Ti2Ni3Bi3 (#8) was studied in r2SCAN+rVV10, where its unit cell volume equals 637.4 Å³, its number of atoms in the cell equals 32 and its volume per atom equals 19.92 Å³.

Y4Co2Sn5 (#12) was studied in DFT-HSE06, where its unit cell volume (22 atoms) equals 506.2 Å³ and its volume per atom equals 23.01 Å³.

Within Stillinger-Weber (force field), ZnCd2Se2Te (#156) is found to have a unit cell volume (6 atoms) of 167.6 Å³.

Within rev-vdW-DF2, RbPb2AsBr2 (#187) is found to have a unit cell volume (Z = 1) of 208.1 Å³.

Mg2RuSi2 (#12) was studied in DFT-r2SCAN, where its unit cell volume equals 336.2 Å³, its number of formula units Z equals 4 and its volume per atom equals 16.81 Å³.

Within DFT-PBEsol, YGaAlN3 (#8) is found to have a unit cell volume (48 atoms) of 610.5 Å³.

NiGe3S2Te2 (#166) was studied in MACE-MPA-0 (machine-learned potential), where its unit cell volume (hexagonal axes, 24 atoms) equals 514.9 Å³ and its volume per atom equals 21.45 Å³.

Nb2GeAs3 (#115) was studied in SG4, where its unit cell volume equals 101.1 Å³ and its number of formula units Z equals 1.

LuBi2O4Cl (#123) was studied in DFT-HSE06, where its unit cell volume (Z = 1) equals 131.5 Å³.

Ga5AlAs4Bi2 (#156) was studied in PET-OMAD-S (machine-learned potential), where its unit cell volume equals 305.6 Å³, its number of atoms in the cell equals 12 and its volume per atom equals 25.46 Å³.

Within PET-OMAD-S (machine-learned potential), K5AuAsP (P63mc) is found to have a unit cell volume (16 atoms) of 521.6 Å³ and a volume per atom of 32.60 Å³.

Within DFT-r2SCAN, Ni6CuAl (#123) is found to have a unit cell volume of 86.80 Å³ and a number of atoms in the cell of 8.

Within PET-MAD-S 1.6+D3(BJ) (machine-learned potential), CdAlCl4 (P-1) is found to have a unit cell volume (12 atoms) of 322.5 Å³ and a volume per atom of 26.87 Å³.

Li3As (#71) was studied in MACE-MPA-0 (machine-learned potential), where its unit cell volume (8 atoms) equals 116.5 Å³.

YNiMn2O6 (#7) was studied in DFT-r2SCAN, where its unit cell volume (20 atoms) equals 204.2 Å³.

Within DFT-PBEsol, ScBi2AlO6 (#146) is found to have a unit cell volume (hexagonal axes) of 390.2 Å³ and a number of atoms in the cell of 30.

In2Te3 (#9) was studied in r2SCAN+rVV10, where its unit cell volume equals 718.8 Å³ and its number of atoms in the cell equals 20.

ZnHg3Te4 (R3m) was studied in SevenNet-0 (machine-learned potential), where its unit cell volume (hexagonal axes, 24 atoms) equals 838.6 Å³.

Within r2SCAN+U, Sr3Fe2RuO9 (#164) is found to have a unit cell volume of 178.2 Å³ and a number of formula units Z of 1.

Within MACE-MPA-0 (machine-learned potential), NbZrTa2N4 (#25) is found to have a unit cell volume of 88.58 Å³ and a number of atoms in the cell of 8.

ZrVSn (#139) was studied in HSE03, where its unit cell volume (12 atoms) equals 232.1 Å³.

ScNi5 (#216) was studied in HISS, where its unit cell volume (Z = 4) equals 287.5 Å³.

Within DFT-PBE, AgIO3 (#29) is found to have a unit cell volume (40 atoms) of 672.4 Å³ and a volume per atom of 16.81 Å³.

HfTi3Zr4N2 (Fmmm) was studied in r2SCAN+SOC, where its unit cell volume equals 677.4 Å³ and its number of formula units Z equals 4.